Computed values

Mg6MnO8 [Fm-3m], (311) surface; r²SCAN (remark: may be polar); surface energy: 2.15 J/m²
NbTlSe3 [Cmc21, #36], (010) surface; r2SCAN+rVV10; surface energy: 0.22 J/m²
ZrHfO4 [I41md, #109], (100) surface, O termination above HfZrO2; r²SCAN; surface energy: 1.19 J/m²
Sr4FeO6 [C2/c], (010) surface; r²SCAN; surface energy: 0.74 J/m²
Co2Sb3 [R-3c, #167], (10-11) surface, film 7.9 angstroms in thickness; HSE (remark: doubtful: it includes the strain energy of another functional's geometry); surface energy: 1.30 J/m²
Al7Ti3 [C2/m, #12], (110) surface, film 11.2 angstroms in thickness; MACE-MPA-0 (machine-learned potential); surface energy: 1.69 J/m²
Cr7Zn2SbSe2S6 [P-31m, #162], (10-11) surface; r²SCAN; surface energy: 0.57 J/m²
Cd2Sn2As3N [C2], (10-1) surface; r²SCAN; surface energy: 0.64 J/m²